DFT results

## K7(P6O18)(NO3)·H2O [P1]
r2SCAN results
calculated E_g (nonpolar reference): 1.37 eV